First-principles data

At the PET-MAD-S 1.6 (machine-learned potential) level, ordered Mg0.5Zn0.5S0.5Se0.5 (No. 25) shows a volume of the conventional unit cell (4 atoms) of 90.89 Å³. At the DFT (PBEsol) level, cubic mercury telluride (No. 216) shows a volume of the conventional unit cell of 276.8 Å³ and a number of atoms in the cell of 8. At the r2SCAN+rVV10 level, GaGeSe (No. 166) shows a volume of the conventional unit cell (hexagonal axes, 18 atoms) of 433.3 Å³. According to HSE06 hybrid DFT, cubic pyrochlore calcium pyrotantalate has a volume of the conventional unit cell (Z = 8) of 1135 Å³.